Calculated properties

RbNaMgP2O7 (space group Pna21) was studied in r2SCAN, where its mean Bader charge on rubidium atoms equals 0.90 e, its mean Bader charge on sodium atoms equals 0.90 e, its mean Bader charge on magnesium atoms equals 1.78 e, its mean Bader charge on phosphorus atoms equals 3.86 e and its mean Bader charge on oxygen atoms equals -1.61 e.